Calculated properties

[HSE06] W5Mo3 (P4/mmm): unit cell volume = 125.3 Å³, number of atoms in the cell = 8